AgHgPS2O2 in C2 by HSE06 -> mean Hg-site bond distance (CN = 2) 2.383 Å